Calculated properties

compound & symmetry & method & result \\
\hline
Pd$_{5}$Hf$_{3}$ & P4/mmm & r2SCAN meta-GGA & energy above the convex hull 0.0 meV per atom; cohesive energy E$_{c}$ 5.75 eV per atom; electronic DOS g(E$_{F}$) 0.44 per eV per atom; bare Sommerfeld coefficient 8.24 mJ/(mol K²); D$_{calc}$ 12.9 g/cc; DFT+SOC formation energy -0.799 eV per atom \\
RhAgZn2 & P4/mmm & r2SCAN meta-GGA & energy above the convex hull 41 meV per atom; cohesive energy E$_{c}$ 3.09 eV per atom; electronic DOS g(E$_{F}$) 0.20 per eV per atom; bare Sommerfeld coefficient 1.92 mJ/(mol K²); D$_{calc}$ 9.97 g/cc \\
Ca4Ga3Sn & Pmm2 & r2SCAN meta-GGA & energy above the convex hull 45 meV per atom; cohesive energy E$_{c}$ 3.12 eV per atom; electronic DOS g(E$_{F}$) 0.51 per eV per atom; bare Sommerfeld coefficient 9.60 mJ/(mol K²); D$_{calc}$ 3.70 g/cc; DFT+SOC formation energy -0.604 eV per atom \\
Pd$_{2}$RhMg$_{3}$ & P$\bar{3}$m1 & r2SCAN meta-GGA & energy above the convex hull 0.0 meV per atom; cohesive energy E$_{c}$ 3.80 eV per atom; electronic DOS g(E$_{F}$) 0.16 per eV per atom; bare Sommerfeld coefficient 2.28 mJ/(mol K²); D$_{calc}$ 7.06 g/cc \\